Computed values

According to PET-MAD-S 1.6+D3(BJ) (machine-learned potential), MgCdSeTe in I2₁2₁2₁ has a bulk modulus K of 43 GPa. According to DFT (r2SCAN), NiCoNbB₂ in I-4m2 has a bulk modulus K of 295 GPa. According to DFT (r2SCAN), MgZrRh in P4/nmm has a bulk modulus K of 91 GPa. At the DFT-PBEsol level, Pt₂AgSi in C2/m shows a bulk modulus K of 166 GPa. According to DFT (r2SCAN), Mo₄CuGd₂KO₁₆ in C2/c has a bulk modulus K of 58 GPa. At the r2SCAN+rVV10 level, MnGa2S4 in I-4 shows a bulk modulus K of 47 GPa. At the DFT-PBEsol level, GaInZr₄ in I422 shows a bulk modulus K of 109 GPa. According to DFT (r2SCAN), Nb₂BiO₆ in C2/m has a bulk modulus K of 126 GPa.